Calculated properties

Q: What does r2SCAN meta-GGA give for orthorhombic AgYSrS3 (Pnma, no. 62)?
A: The unit cell volume (24 atoms) is 555.6 Å³.